Calculated properties

Formula, Space group, Functional, Result
monoclinic KAc₂IrO₈, "P2/m, no. 10", DFT-r2SCAN, cell volume (12 atoms) 175.2 Å³; volume per atom 14.60 Å³
omega-phase Ti, -, PW91, cell volume 51.08 Å³; number of atoms in the cell 3
orthorhombic AlCuLa₂O₆, "Pmna, no. 53", DFT-r2SCAN, cell volume 224.4 Å³; number of formula units Z 2
hexagonal BiTeF, "P6₃mc, no. 186", DFT-r2SCAN, cell volume (6 atoms) 167.4 Å³; volume per atom 27.90 Å³